- Li₂AuGe (F-43m, #216): DFT-r2SCAN volume of the conventional unit cell (Z = 4) 235.1 Å³, volume per atom 14.70 Å³
- LiFeSe₂ (Pna2₁, #33): r²SCAN+rVV10 volume of the conventional unit cell 364.6 Å³, number of atoms in the cell 16
- strontium subnitride (Sr₂N) (R-3m, #166): PW91 volume of the conventional unit cell (hexagonal axes, 9 atoms) 268.7 Å³, volume per atom 29.86 Å³
- LaPtSi (I41md): DFT-PBEsol volume of the conventional unit cell 259.1 Å³, number of atoms in the cell 12